| crystal | method | remark | harmonic (Allen-Feldman) thermal conductivity at 600 K [W/(m K)] |
|---|---|---|---|
| amorphous Zn67Al33 oxide | r2SCAN+rVV10 | a learned potential made the glass; this method failed its lab check; its conductivities tend to be low | 0.877 |